DFT results

[AMSET without the carriers' screening of phonons (r²SCAN's bands fitted to HSE06's, with spin-orbit coupling)] BiSiSe₃ (R-3, rhombohedral), temperature: 600, bands: hse06, carriers: electrons, doping: 19: μ_e (AMSET, 600 K) = 46 cm2/V·s, electron drift mobility along the second-best axis at T = 600 K from AMSET = 63 cm2/V·s, POP share of the total electron scattering rate at 600 K (pure crystal) = 94 %, intrinsic electron–polar-phonon scattering rate at 600 K = 126.2 per ps, AMSET-calculated mobility at 600 K for an electron concentration of 10¹⁹ cm⁻³ = 37 cm2/V·s, n-type electrical conductivity from AMSET at a carrier density of 10¹⁹ cm⁻³ and T = 600 K = 59 S/cm
[AMSET without the carriers' screening of phonons (r²SCAN's bands fitted to HSE06's, with spin-orbit coupling)] Cu₂BaGeSe₄ (P3₁21, trigonal): μ_e (AMSET, 600 K) = 31 cm2/V·s, (S²σ)_max (n-type, T = 600 K, AMSET) = 10.7 μW/(cm K²), n-type Seebeck coefficient S (10¹⁹ cm⁻³, 600 K, AMSET) = -359 uV/K, peak n-type ZT at 600 K with an assumed lattice thermal conductivity = 0.50, electron drift mobility along the second-best axis at T = 600 K from AMSET = 33 cm2/V·s, intrinsic electron–polar-phonon scattering rate at 600 K = 93.6 per ps